Calculated properties

DFT-r2SCAN run on FeB-type HfSi finished: total magnetic moment per atom = 0.00 μB per atom
DFT-PBEsol run on GaBAs2 (P-4m2) finished: lattice parameter along the a axis = 3.648 Å, c lattice constant = 5.359 Å, mass per unit volume = 5.363 g/cc, mean NN distance = 2.210 Å